crystal	space group	theory	lattice thermal conductivity along a at 300 K by the Boltzmann equation in HSE06 [W/(m K)]	lattice thermal conductivity along b at 300 K by the Boltzmann equation in HSE06 [W/(m K)]	lattice thermal conductivity along c at 300 K by the Boltzmann equation in HSE06 [W/(m K)]	free path beyond which half of the heat is carried at 300 K by the Boltzmann equation in HSE06 [nm]	mean lattice thermal conductivity with one isotope of each element at 300 K by the Boltzmann equation in HSE06 [W/(m K)]	share of the heat-carrying phonons' scattering that is by four-phonon collisions at 300 K by the Boltzmann equation in HSE06 [%]
Al5C3N	P6_3/mmc	DFT-HSE06	17.93	17.93	16.36	33.1	17.47	4.4
GaMg2AgS4	I-42m	DFT-HSE06	3.80	3.80	3.39	56.2	3.71	20.3